| crystal | symmetry | case | method | donor level (0/+) above Ev [eV] | donor level (0/+) below Ec [eV] |
|---|---|---|---|---|---|
| orthorhombic SrLuCuS₃ (strontium lutetium copper sulfide) | Cmcm | Mg-on-Cu substitution (Mg_Cu) | r2SCAN with HSE06 band edges | 2.23 | 0.04 |